Simulation summary

PET-OMat-S+D3(BJ) (machine-learned potential) run on AlGaSSe2 [R3m] finished: shear modulus (Hill average) = 23.75 GPa, Young's modulus (Hill average) = 59.92 GPa, elastic constant C11 = 115.9 GPa, elastic constant C12 = 34.81 GPa, elastic constant C13 = 9.05 GPa, elastic constant C33 = 63.92 GPa
DFT-PBEsol run on In2PSb [P3m1] finished: shear modulus (Hill average) = 22.84 GPa, Young's modulus (Hill average) = 59.66 GPa, elastic constant C11 = 82.43 GPa, elastic constant C12 = 39.38 GPa, elastic constant C13 = 28.86 GPa, elastic constant C33 = 102.8 GPa
PET-OMAD-S (machine-learned potential) run on PPbTe2Y4 [Imma] finished: shear modulus (Hill average) = 35.76 GPa, Young's modulus (Hill average) = 91.78 GPa, Poisson's ratio (Hill average) = 0.283, longitudinal speed of sound in a polycrystal = 4.264 km/s, transverse speed of sound in a polycrystal = 2.345 km/s, elastic Debye temperature = 259.1 K
DFT-PBEsol run on AsGa6P2Sb3 [P3m1] finished: shear modulus (Hill average) = 37.23 GPa, Young's modulus (Hill average) = 92.99 GPa, elastic constant C11 = 116.6 GPa, elastic constant C12 = 36.30 GPa, elastic constant C13 = 30.19 GPa, elastic constant C33 = 129.3 GPa
DFT-r2SCAN run on Rb4NaAgLi2Te4 [I-42m] finished: shear modulus (Hill average) = 10.25 GPa, Young's modulus (Hill average) = 26.30 GPa, highest zone-centre vibration of the computed cell = 271.8 cm⁻¹, Poisson's ratio (Hill average) = 0.283, longitudinal speed of sound in a polycrystal = 2.889 km/s, transverse speed of sound in a polycrystal = 1.591 km/s
PET-OMAD-S (machine-learned potential) run on NbRhSb [F-43m] finished: shear modulus (Hill average) = 46.34 GPa, Young's modulus (Hill average) = 124.8 GPa, elastic constant C11 = 195.9 GPa, elastic constant C12 = 105.6 GPa, elastic constant C44 = 47.13 GPa, Poisson's ratio (Hill average) = 0.347
SevenNet-0 (machine-learned potential) run on Hf2InN [P63/mmc] finished: shear modulus (Hill average) = 43.75 GPa, Young's modulus (Hill average) = 119.6 GPa, elastic constant C11 = 216.0 GPa, elastic constant C12 = 105.9 GPa, elastic constant C13 = 125.7 GPa, elastic constant C33 = 198.9 GPa
PET-OMat-S+D3(BJ) (machine-learned potential) run on BaCa4P4Sr [C2/m] finished: shear modulus (Hill average) = 23.99 GPa, Young's modulus (Hill average) = 60.40 GPa, highest zone-centre vibration of the computed cell = 273.5 cm⁻¹, energy of mixing from BaCa2P2 and SrCa2P2 in the P-3m1 structure = 7.251 meV/atom, Poisson's ratio (Hill average) = 0.259, longitudinal speed of sound in a polycrystal = 5.017 km/s
MACE-MPA-0 (machine-learned potential) run on N5TiW4 [P-6m2] finished: shear modulus (Hill average) = 171.0 GPa, Young's modulus (Hill average) = 451.8 GPa, elastic constant C11 = 700.9 GPa, elastic constant C12 = 341.7 GPa, elastic constant C13 = 230.0 GPa, elastic constant C33 = 781.7 GPa
MACE-MPA-0 (machine-learned potential) run on TaIrCoNi [I-4m2] finished: shear modulus (Hill average) = 105.6 GPa, Young's modulus (Hill average) = 277.1 GPa, elastic constant C11 = 338.1 GPa, elastic constant C12 = 208.7 GPa, elastic constant C13 = 190.6 GPa, elastic constant C33 = 359.1 GPa
EAM (force field) run on Al3Co4Ni [Cmmm] finished: shear modulus (Hill average) = 69.90 GPa, Young's modulus (Hill average) = 179.3 GPa, highest zone-centre vibration of the computed cell = 440.4 cm⁻¹, Poisson's ratio (Hill average) = 0.282, longitudinal speed of sound in a polycrystal = 5.763 km/s, transverse speed of sound in a polycrystal = 3.174 km/s
DFT-PBEsol run on Cd4STe3 [Pmn21] finished: shear modulus (Hill average) = 14.44 GPa, Young's modulus (Hill average) = 39.16 GPa, Poisson's ratio (Hill average) = 0.356
MACE-MPA-0 (machine-learned potential) run on CdMgSe4Zn2 [Amm2] finished: shear modulus (Hill average) = 18.90 GPa, Young's modulus (Hill average) = 50.14 GPa, Poisson's ratio (Hill average) = 0.327, longitudinal speed of sound in a polycrystal = 3.979 km/s, transverse speed of sound in a polycrystal = 2.018 km/s, elastic Debye temperature = 227.0 K
SevenNet-0 (machine-learned potential) run on NbSn2 [Fddd], with the lattice vectors of WSn2 finished: shear modulus (Hill average) = 25.96 GPa, Young's modulus (Hill average) = 71.46 GPa, Poisson's ratio (Hill average) = 0.376, longitudinal speed of sound in a polycrystal = 3.916 km/s, transverse speed of sound in a polycrystal = 1.744 km/s, elastic Debye temperature = 210.9 K
optPBE-vdW run on BaO6RhSb [P312] finished: shear modulus (Hill average) = 34.48 GPa, Young's modulus (Hill average) = 91.31 GPa, elastic constant C11 = 176.7 GPa, elastic constant C12 = 94.65 GPa, elastic constant C13 = 50.97 GPa, elastic constant C33 = 94.12 GPa
SevenNet-0 (machine-learned potential) run on AlCuSSe [Cc] finished: shear modulus (Hill average) = 25.64 GPa, Young's modulus (Hill average) = 68.36 GPa, highest zone-centre vibration of the computed cell = 388.0 cm⁻¹, Poisson's ratio (Hill average) = 0.333, longitudinal speed of sound in a polycrystal = 4.995 km/s, transverse speed of sound in a polycrystal = 2.498 km/s
PET-OMat-S (machine-learned potential) run on BaLaMnO4 [I4mm] finished: shear modulus (Hill average) = 52.73 GPa, Young's modulus (Hill average) = 133.8 GPa, elastic constant C11 = 198.4 GPa, elastic constant C12 = 56.20 GPa, elastic constant C13 = 74.90 GPa, elastic constant C33 = 100.6 GPa
PET-OMAD-S (machine-learned potential) run on B2HfV [Amm2] finished: shear modulus (Hill average) = 167.7 GPa, Young's modulus (Hill average) = 396.7 GPa, Poisson's ratio (Hill average) = 0.183, longitudinal speed of sound in a polycrystal = 6.695 km/s, transverse speed of sound in a polycrystal = 4.171 km/s, elastic Debye temperature = 618.8 K
DFT-PBEsol run on Au3PSe4 [Pmn21] finished: shear modulus (Hill average) = 10.44 GPa, Young's modulus (Hill average) = 29.25 GPa, Poisson's ratio (Hill average) = 0.401
SevenNet-0 (machine-learned potential) run on InYTe2 [P4/mmm] finished: shear modulus (Hill average) = 14.74 GPa, Young's modulus (Hill average) = 39.87 GPa, highest zone-centre vibration of the computed cell = 125.7 cm⁻¹, Poisson's ratio (Hill average) = 0.353, longitudinal speed of sound in a polycrystal = 3.206 km/s, transverse speed of sound in a polycrystal = 1.529 km/s
EAM (force field) run on MgPt3 [I4/mmm] finished: shear modulus (Hill average) = 45.13 GPa, Young's modulus (Hill average) = 126.8 GPa, elastic constant C11 = 256.1 GPa, elastic constant C12 = 209.4 GPa, elastic constant C13 = 200.7 GPa, elastic constant C33 = 259.9 GPa
MACE-MPA-0 (machine-learned potential) run on Li2ReSe3 [R-3c] finished: shear modulus (Hill average) = 36.35 GPa, Young's modulus (Hill average) = 90.45 GPa, elastic constant C11 = 99.39 GPa, elastic constant C12 = 37.16 GPa, elastic constant C13 = 40.16 GPa, elastic constant C33 = 96.39 GPa
MACE-MPA-0 (machine-learned potential) run on AsGa2InN2 [Imm2] (remark: doubtful: it relaxed to a cell whose proportions differ from the given one's by over 8%) finished: shear modulus (Hill average) = 25.66 GPa, Young's modulus (Hill average) = 69.70 GPa, Poisson's ratio (Hill average) = 0.358, Vickers hardness (empirical estimate) = 3.874 GPa, longitudinal speed of sound in a polycrystal = 4.387 km/s, transverse speed of sound in a polycrystal = 2.061 km/s
SevenNet-l3i5 (machine-learned potential) run on CdSc2O4 [P-42m] finished: shear modulus (Hill average) = 23.45 GPa, Young's modulus (Hill average) = 63.47 GPa, elastic constant C11 = 93.54 GPa, elastic constant C12 = 76.74 GPa, elastic constant C13 = 57.56 GPa, elastic constant C33 = 85.80 GPa